Simulation summary

H2PRb in No. 11 / hybrid DFT (HSE06) / unit-cell volume (Z = 2): 188.6 Å³
Al2As3In2P in No. 156 / DFT (r2SCAN) / unit cell volume: 199.3 Å³ / number of atoms in the cell: 8
LiRuO3 in R3c / DFT (r2SCAN) / unit cell volume (hexagonal axes): 288.3 Å³ / number of atoms in the cell: 30 / volume per atom: 9.610 Å³
Cs2CuF6 in No. 225 / PET-OMat-S (machine-learned potential) / unit cell volume: 751.7 Å³ / number of atoms in the cell: 36
cubic Br3GeRb / DFT (r2SCAN) / unit cell volume (Z = 1): 165.2 Å³
GaInLa2 in No. 123 / PET-OMat-S (machine-learned potential) / unit-cell volume: 115.9 Å³ / number of formula units Z: 1
KC4 in Pmma / r2SCAN+rVV10 / unit cell volume: 114.0 Å³ / number of formula units Z: 2 / volume per atom: 11.40 Å³
SnTe in I41md / DFT (PBEsol) / cell volume: 248.5 Å³ / number of formula units Z: 4
Mg2N3Ta in No. 15 / DFT (PBEsol) / volume of the conventional unit cell (24 atoms): 292.9 Å³ / volume per atom: 12.20 Å³
O4SiW in No. 113 / CHGNet 0.3.0 (machine-learned potential) / unit cell volume: 121.2 Å³ / number of atoms in the cell: 12 / volume per atom: 10.10 Å³
Au3Ga8Sr2 in No. 139 / r2SCAN+rVV10 / cell volume V: 527.3 Å³ / number of atoms in the cell: 26
gamma-MoC in P-6m2 / MACE-MPA-0 (machine-learned potential) / unit cell volume: 20.56 Å³ / number of atoms in the cell: 2
GaKMg2O4 in No. 121 / hybrid DFT (HSE06) / unit-cell volume: 210.5 Å³ / number of formula units Z: 2
Hf3Ti2N5 in R-3m / MACE-MPA-0 (machine-learned potential) / unit-cell volume (hexagonal axes): 326.6 Å³ / number of formula units Z: 3 / volume per atom: 10.89 Å³
GaIn5Mg in No. 57 / DFT (r2SCAN) / volume of the unit cell: 684.6 Å³ / number of atoms in the cell: 28
CaSn2 in No. 166 / DFT (r2SCAN) / unit cell volume (hexagonal axes): 555.3 Å³ / number of formula units Z: 6
AgCuLi2S2 in No. 72 / DFT (r2SCAN) / unit-cell volume (Z = 4): 405.8 Å³ / volume per atom: 16.91 Å³
GePdY in No. 62 / DFT (r2SCAN) / cell volume V (12 atoms): 233.6 Å³ / volume per atom: 19.47 Å³
B2Ba2O6Sr in No. 12 / DFT (r2SCAN) / volume of the conventional unit cell: 323.6 Å³ / number of atoms in the cell: 22
TaSbO5 in I4mm / PET-MAD-S 1.6 (machine-learned potential) / cell volume V (Z = 2): 256.2 Å³ / volume per atom: 18.30 Å³
Ir3NiPt2 in No. 2 / hybrid DFT (HSE06) / volume of the conventional unit cell: 83.12 Å³ / number of formula units Z: 1
chalcopyrite BeN2Si / hybrid DFT (HSE06) / cell volume (16 atoms): 132.3 Å³
BeI5Y4 in No. 12 / DFT (r2SCAN) / unit-cell volume (Z = 2): 668.4 Å³
AlAs2In7Sb6 in No. 6 / DFT (r2SCAN) / unit cell volume: 523.1 Å³ / number of atoms in the cell: 16